Computed values

r2SCAN+U run on monoclinic Na2CuMgF6 (P2_1/c) finished: largest spin moment within a sphere = 0.82 μB, mean spin splitting in the top 1 eV of filled states = 0.002 eV, mean spin splitting in the bottom 1 eV of empty states = 0.00 eV, best other order less best altermagnet = 0.0 meV per magnetic atom
r2SCAN+U run on triclinic La4MgMo2O12 (P-1) finished: largest spin moment within a sphere = 0.50 μB
r²SCAN run on tetragonal Sr2CuGe2O7 (P-42_1m) finished: largest spin moment within a sphere = 0.69 μB, mean spin splitting in the top 1 eV of filled states = 0.003 eV, mean spin splitting in the bottom 1 eV of empty states = 0.00 eV
r²SCAN run on monoclinic Ag5In2F12 (C2/m) finished: largest spin moment within a sphere = 0.37 μB
r2SCAN+U+rVV10 run on cubic Rb2NaMoCl6 (Fm-3m) finished: largest spin moment within a sphere = 2.13 μB
r2SCAN+U run on ZnNiSnF6 (P312) finished: largest spin moment within a sphere = 1.75 μB
r²SCAN run on CaCrTeO6 (P-31c) finished: largest spin moment within a sphere = 1.64 μB
r²SCAN run on RuRhPt4 (P4/mmm) finished: largest spin moment within a sphere = 1.10 μB
r²SCAN run on tetragonal MoCr2Pd9 (P4/mmm) finished: largest spin moment within a sphere = 3.46 μB
r²SCAN run on CrGa2Al8 (C2/m) finished: largest spin moment within a sphere = 2.78 μB
r²SCAN run on Gd3ZnO (Pm-3m) finished: largest spin moment within a sphere = 7.04 μB
r²SCAN run on tetragonal TiNbGe (P4/nmm) finished: largest spin moment within a sphere = 0.43 μB
r²SCAN run on cubic CoPtZnAl (F-43m) finished: largest spin moment within a sphere = 1.45 μB
r²SCAN run on orthorhombic MnAl (Pmma) finished: largest spin moment within a sphere = 3.32 μB [lab value: MnAl (τ, P4/mmm): ordered moment = 1.94 μB (for Mn)]
r²SCAN run on hexagonal Ce3AgSiS7 (P6_3) finished: largest spin moment within a sphere = 0.99 μB, mean spin splitting in the top 1 eV of filled states = 0.001 eV, mean spin splitting in the bottom 1 eV of empty states = 0.004 eV
r²SCAN run on cubic MnZr4S8 (F-43m) finished: largest spin moment within a sphere = 4.15 μB
r²SCAN run on tetragonal NbMnGa2 (P4/mmm) finished: largest spin moment within a sphere = 3.64 μB
r2SCAN+U run on Rb2TlNiF6 (R-3) finished: largest spin moment within a sphere = 1.70 μB
r²SCAN run on rhombohedral BaBiF6 (R-3m) finished: largest spin moment within a sphere = 0.13 μB
r2SCAN+U run on cubic Li6CoCl8 (Fm-3m) finished: largest spin moment within a sphere = 2.68 μB
r2SCAN+U run on triclinic Cu3PtO6 (P1) finished: largest spin moment within a sphere = 0.90 μB
r²SCAN run on Gd2Ni2Al (Immm) finished: largest spin moment within a sphere = 7.14 μB
r2SCAN+rVV10 run on orthorhombic Fr2FeTe2 (Ibam) finished: largest spin moment within a sphere = 3.40 μB